DFT results

Compound & Space group & Case & Method & Remark & Result \\
\hline
hexagonal Rh₃Nb & No. 194 & - & TM & - & theoretical band gap 0.0 eV \\
orthorhombic IrYLa₄Sb₂ & No. 62 & - & r²SCAN & - & bulk modulus B 56 GPa \\
orthorhombic GaBi₃O₆ & No. 36 & n-type conduction & r2SCAN + SOC & - & Seebeck coefficient at 900 K and a carrier concentration of 1e+18 cm⁻³ -690 μV/K; Seebeck coefficient at 900 K and a carrier concentration of 1e+19 cm⁻³ -492 μV/K; Seebeck coefficient at 900 K and a carrier concentration of 1e+20 cm⁻³ -296 μV/K; Seebeck coefficient at 900 K and a carrier concentration of 1e+21 cm⁻³ -116 μV/K \\
hexagonal Ga₃Co₂Ti₃ & No. 189 & - & PBEsol+DMFT at 600 K with a fixed double counting & - & proportion of states on the magnetic ions at the poorer edge of the DMFT band gap, defined as 0 if the gap is absent or set by a broad band 0.00 % \\
trigonal WAgSbO₆ & No. 163 & - & r²SCAN & - & E above hull 109 meV atom⁻¹; crystal binding energy relative to isolated atoms 4.94 eV per atom; mass per unit volume 6.97 g/cm3; ΔHf (incl. SOC) -1.547 eV per atom \\
triclinic BaSbS₂F & No. 2 & - & r2SCAN+rVV10 & - & hole effective mass at 9 degrees from the crystallographic a direction 2.7 m₀; hole effective mass at 9° from the b axis 3.8 m₀; out-of-plane hole effective mass (⊥ ab) 26 m₀ \\
SrPdPtGa2 & P4/nmm & - & r²SCAN & - & cell volume per atom 20 Å3/atom \\
MoNiP2 & Pnma & - & r²SCAN & - & density of states at the Fermi level 0.37 per eV per atom \\
NpO2 & Fm-3m & - & r2SCAN+U & - & m(Np) 2.70 μB \\
triclinic C₁₅H₉BrN₂O & No. 2 & - & r2SCAN+rVV10 & - & ratio of bulk modulus to shear modulus 2.26; speed of sound (longitudinal) 3.48 km/s; transverse wave speed cT 1.83 km/s; mean sound speed 2.05 km/s; T_Debye 276 K; theoretical minimum κL 0.81 W/mK \\
rhombohedral ordered Hg₀.₅Zn₀.₅S & No. 160 & - & r²SCAN & - & lattice contribution to the thermal conductivity along a at 300 K (Boltzmann transport, r2SCAN functional) 2.00 W/mK; b-axis lattice thermal conductivity at 300 K from the Boltzmann transport equation with r2SCAN 2.00 W/mK; c-axis phonon thermal conductivity κph at T = 300 K (Boltzmann transport equation, r²SCAN meta-GGA) 1.18 W/mK; κ-weighted median phonon MFP (r2SCAN, BTE, 300 K) 9.0 nm; isotope-pure κph at T = 300 K, averaged over directions (BTE, r2SCAN) 1.75 W/mK; relative weight of four-phonon processes in the scattering of heat-conducting phonons at 300 K (r2SCAN Boltzmann transport) 30.5 % \\
SrMg2Al9 & R-3m & - & r²SCAN & - & cell volume per atom 20 Å3/atom \\
orthorhombic SrHN & No. 63 & - & GGA-PBEsol & - & heat of formation -0.8 eV per atom \\
tetragonal Al₂Se₃ (aluminum selenide) & No. 109 & - & r²SCAN & - & hole conductivity effective mass (directional harmonic mean) 0.629 m₀; Voigt–Reuss–Hill shear modulus 18.07 GPa; E_VRH 44.81 GPa; elastic tensor component C11 73.54 GPa; elastic tensor component C12 12.45 GPa \\
UTeSe & Pnma & (101) surface, ending in Te over U & r2SCAN+rVV10 & - & direction-averaged surface stress (tensile positive) 0.7 N/m \\
LiCaBi & Pnma & at 300 K & r2SCAN+rVV10 & - & cubic anharmonic force as a percentage of the harmonic force at classical thermal displacements 20; 4ph percentage of the scattering rate of heat-carrying modes 10; off-diagonal contribution to lattice thermal conductivity in percent 2 \\
Pt4Sn5 & P63/mmc & - & r²SCAN & - & ħω_p 6.07 eV; rms Fermi velocity ⟨v_F²⟩^(1/2) 9.89 ×10⁵ m/s; electrical resistivity times electron MFP 13.4 ×10⁻¹⁶ Ω m²; min. plasma freq. 4.17 eV; ωp,max 6.82 eV; resistivity scaling figure of merit ρλ for the best axis 10.5 ×10⁻¹⁶ Ω m² \\
monoclinic VRhKS₃ & No. 11 & - & r²SCAN & - & NN V–S separation 2.34 angstrom; NN Rh–S separation 2.36 angstrom; NN K–S separation 3.15 angstrom \\
monoclinic Y₄PTeSe₂ & No. 10 & - & r2SCAN+rVV10 & - & cell volume per atom 25 Å3/atom \\
cubic Si₄C₃Ge & No. 215 & biaxially strained by +0.5% in the (001) plane & PET-OMAD-S (machine-learned potential) & - & cell volume per atom 13 Å3/atom \\
rhombohedral BaSb₂B₂O₇ & No. 155 & - & r²SCAN & - & k²_max (thickness-shear mode) 0.7 %; maximum e31,f 0.31 C/m²; max. energy harvesting FoM 0.78 GPa \\
monoclinic Rb₂O₂F₂ & No. 14 & - & r²SCAN & - & dNN(O–O) 1.20 angstrom; NN Rb–F separation 2.76 angstrom \\
monoclinic NpThCa₂N₄ & No. 10 & - & r²SCAN & - & cell volume per atom 16 Å3/atom \\
tetragonal Au₈Pd₃Mn₄ & No. 123 & - & r²SCAN & - & dNN(Au–Au) 2.77 angstrom; NN Mn–Pd separation 2.79 angstrom \\
tetragonal Al₃Ga₄AgBa₂ & No. 115 & - & r²SCAN & - & interband contribution to ε2 at 0.5 eV 53; interband contribution to ε2 at 0.75 eV 35; interband contribution to ε2 at 1 eV 28; interband contribution to ε2 at 1.25 eV 19; interband contribution to ε2 at 1.5 eV 21; interband contribution to ε2 at 2 eV 22 \\
m-hafnium oxide & - & substitutional La impurity at the Hf site complexed with a substitutional In impurity at the Hf site & HSE & the host may rearrange around In_Hf–La_Hf(+2); the host may rearrange around In_Hf(+1); the host may rearrange around La_Hf(+1) & binding energy Eb (In_Hf[+] + La_Hf[+] -> (In_Hf-La_Hf)[2+], energy cost of separating the pair) 0.99 eV \\
tetragonal VRbCs₂OF₅ & No. 107 & - & r2SCAN+U & - & average partial charge on cesium by Bader partitioning 0.92 e; average partial charge on rubidium by Bader partitioning 0.90 e; average partial charge on vanadium by Bader partitioning 2.28 e; average partial charge on oxygen by Bader partitioning -1.01 e; average partial charge on fluorine by Bader partitioning -0.80 e \\
monoclinic Bi₂Sn₂Te₂S₃ & No. 8 & - & N12 & - & hole conductivity effective mass (directional harmonic mean) 0.262 m₀ \\
rhombohedral ZnPt₂Sr & No. 166 & - & r²SCAN & - & average partial charge on strontium by Bader partitioning 1.38 e; average partial charge on platinum by Bader partitioning -0.89 e; average partial charge on zinc by Bader partitioning 0.40 e \\
monoclinic ScY₂Rb₃Se₃S₃ & No. 12 & - & r²SCAN & - & bulk modulus B 44 GPa \\
InGaAs2 & - & Ru migration by the interstitial mechanism, ordered zinc-blende, charge +2 & RPA+ on HSE06's orbitals & At the highest saddle the closed shell isn't the lowest electronic state; If the spin changes on the way, to 2 unpaired electrons, the barrier in r2SCAN could be as low as 0.74 eV; If the spin changes on the way, to 2 unpaired electrons, the barrier in HSE06 could be as low as 0.81 eV; The program warned of gap_may_close & migration barrier in the (0 0 1) plane 1.01 eV \\
triclinic C₁₆H₁₁MnN₄O₃ & No. 2 & - & r2SCAN+rVV10 & - & density of states effective mass for electrons 7.4 m₀; effective density of states for electrons at T = 300 K 5.1e+20 per cm³; E_CB2 − E_CB1 0.04 eV; mh 23 m₀; density of states effective mass of holes 11 m₀; valence-band effective DOS at 300 K 8.9e+20 per cm³ \\